Calculated properties

Crystal, Space group, System, Method, Remark, Result
Mg₂ZnTeO₆, No. 146, -, r²SCAN, -, stiffness matrix element C15 6.5 GPa
Nd₃IrSi₂, No. 62, (1 0 1)-oriented surface, r²SCAN, -, surface energy σ 0.84 J m-2
Ho₇FeI₁₂, No. 148, -, HSE06, 4f levels left out, calculated lowest direct bandgap 0.59 eV
FrAgCu2Se2, C2/m, -1% biaxial strain in the (010) plane, r²SCAN, -, distance from Se to its farthest first-shell neighbor 2.531 angstrom
LiY₂Sn₆, No. 65, -, "Eliashberg theory (on r2SCAN's linear response, with PBEsol's spin-orbit correction)", -, "r2SCAN electronic specific heat coefficient γ, including any spin-orbit correction 7.16 mJ/(mol K²); anisotropic Eliashberg T_c (r2SCAN, with any spin-orbit correction) 0.2 K; electron-phonon coupling constant 0.38; superconducting critical temperature T_c (isotropic Migdal–Eliashberg, r2SCAN, with any spin–orbit coupling correction) 0.0 K; electron–phonon coupling constant times mean square phonon energy (r2SCAN, including any spin–orbit correction) 66 meV²; ω_log (r2SCAN, with any SOC correction) 10.8 meV"
film of RbPrSe₂(101̄4) (R3̄m) on HfS₂(0001) (P3̄m1), -, -, r2SCAN+rVV10 with HSE06 band edges, 4f levels left out, valence band discontinuity ΔE_v (positive if higher in RbPrSe₂) 1.35 eV; conduction band discontinuity ΔE_c (positive if higher in RbPrSe₂) 2.02 eV
Cs₂TlGdF₆, No. 225, -, r²SCAN, -, hull distance 36 meV atom⁻¹; cohesive energy of the solid 4.56 eV/atom; density ρ 5.36 g/cm3; heat of formation with spin-orbit effects included -3.269 eV/atom
Mg₃Y₃IrSi₂, No. 189, -, PBEsol, without LO-TO splitting, ω_max(Γ) 324 1/cm